NiO5Se2 (space group C2/c), neutral oxygen vacancy (site 2 of 3), 32-atom cell by HSE => average nearest-neighbor outward relaxation at the defect site -0.633 Å, maximum atomic displacement in the host lattice 0.748 Å
cubic Pd3Sn(100)/tetragonal BaTiO3(100) by r2SCAN+rVV10 => shortest distance across the interface 2.20 Å, interfacial dipole shift 0.252 eV
CMgO3 (space group P321) by r²SCAN (remark: signs depend on the cell's orientation) => lattice contribution to the linear electro-optic coefficient r11 -0.15 pm/V, lattice contribution to the linear electro-optic coefficient r41 0.34 pm/V
F2H5InN2 (space group P2_1/c) by r2SCAN+rVV10 => bulk elastic modulus 44 GPa
C8H12CoN2O4S (space group Pmc21) by r2SCAN+rVV10 => pressure coefficient of the band gap dE_g/dP -26.9 meV/GPa, theoretical change in band gap per unit volumetric strain 0.91 eV, theoretical direct-gap volume deformation potential aV 0.91 eV, d ln M/d ln V 0.01, incompressibility K 33.9 GPa
Ni5Mo2TeO14 (space group R3) by r2SCAN+U+rVV10 => V/N 11.8 Å³/atom
BaNiRh2 (space group R-3m) by r²SCAN => formation energy -0.09 eV/atom
IrGe/3C-SiC(100) interface by r2SCAN with HSE06 band edges (remark: this method failed its lab check) => φBn 0.79 eV, φBp 1.43 eV
C16H12N2ClF (space group P-1) by HSE06+D3 => theoretical E_gap 2.72 eV
AuBaBiTe3 (space group P2_1/m) by r2SCAN+rVV10 => me* 0.30 mₑ
InGeTe3 (space group P-31m) by HSE06+D3(BJ) (remark: doubtful) => directionally averaged hole effective mass (harmonic mean) 0.290 mₑ
GaMoTi3 (space group C2/m) by r²SCAN => electronic density of states at the Fermi level N(EF) 0.73 per eV per atom
Rb3Sc3Se2Te4 (space group C2/m) by PET-MAD-S 1.6 (machine-learned potential) => bulk elastic modulus 34 GPa
AgF6IrMg (space group P-31c) by r²SCAN => constant-volume specific heat (Cv, 298 K) 0.428 kJ/(kg K)
CMn6N2 (space group P-31m) by DFT-LDA (remark: doubtful: it relaxed to a cell whose proportions differ from the given one's by over 8%) => single-crystal elastic constant C33 585.5 GPa, single-crystal elastic constant C44 183.3 GPa, maximum site-projected spin moment 0.000 μB, Poisson's ratio (Voigt–Reuss–Hill average) 0.303, longitudinal wave velocity of the polycrystalline aggregate 8.563 km s⁻¹, speed of sound (shear waves, polycrystal) 4.553 km s⁻¹
Cu2MgSe4Si (space group I-42m) by r²SCAN => lowest optical phonon frequency at Γ (imaginary shown as negative) 62.20 cm^-1
CeMoN4Sr (space group P2_1/m) by r2SCAN shifted to the HSE06 gap => static index of refraction (electronic only) 2.62, ion-clamped dielectric constant 6.84, refractive index at a wavelength of 589 nm 3.01, long-wavelength refractive-index anisotropy 0.357, birefringence at 589 nm 0.624, direct optical absorption onset E_onset at 1 μm⁻¹ 2.27 eV
As2CaCu4 (space group R-3m) by GGA-PBEsol => lowest optical phonon frequency at Γ (imaginary shown as negative) 70.62 cm^-1
As4BeCdSn2 (space group I-4) by HSE06 + spin-orbit coupling => intrinsic conductivity per unit relaxation time (σ/τ) at T = 600 K 0.0012 ×10¹⁸ per Ω m s, intrinsic conductivity per unit relaxation time (σ/τ) at T = 900 K 0.031 ×10¹⁸ per Ω m s
Cd5SeTe4 (space group R3m), -3% biaxial strain in the (0001) plane, other dimensions held by r²SCAN (remark: without LO-TO splitting) => top zone-centre optical mode 197 cm^-1
a-Ge30Sb17Se25S28 by r2SCAN with HSE06's shift (remark: a learned potential made the glass; this method failed a lab check: Tauc gap, between like materials) => theoretical Eg (Tauc) 1.176 eV
BMn4Y (space group P6/mmm) by r²SCAN => ρλ product along the least favorable axis 43.7 ×10⁻¹⁶ Ω m², current spin polarisation P 53 %
(10-10)-oriented Al3FeSn2Y3 surface (space group P-62m), 18.6 Å film by GGA-PBEsol => E_surf 1.21 J m⁻²
AsBaGa (space group Cm) by HSE => theoretical direct band gap 1.14 eV, theoretical SOC-corrected band gap 0.55 eV